Simulation summary

GGA-PBEsol gives In_Ga[0] in rhombohedral InGaMgO₄ (R3m) (28-atom cell, from the pure elements) a formation energy E_f of 1.4 eV.